First-principles data

formula, symmetry, method, result
Cd4SeS3, P-43m, DFT (PBEsol), conventional cell volume 205.1 Å³; number of formula units Z 1
vacancy-ordered double perovskite Rb2TeCl6, Fm-3m, DFT (PBEsol), unit cell volume 1046 Å³; number of atoms in the cell 36
CsAu3Se2, #164, MACE-MPA-0 (machine-learned potential), unit-cell volume (6 atoms) 203.7 Å³
B2 TiRu, #221, AM05, unit cell volume (Z = 1) 28.13 Å³; volume per atom 14.06 Å³
In2BAlN4, #82, PET-MAD-S 1.6 (machine-learned potential), cell volume V (Z = 2) 177.8 Å³
B4AlPSb4, #160, PET-MAD-S 1.6 (machine-learned potential), conventional cell volume (hexagonal axes) 555.5 Å³; number of formula units Z 3
Ti5Mo3, #123, DFT (LDA), volume of the unit cell 122.4 Å³; number of formula units Z 1
Cs2SrZn2S4, #12, PET-OMAD-S+D3(BJ) (machine-learned potential), unit cell volume 457.9 Å³; number of formula units Z 2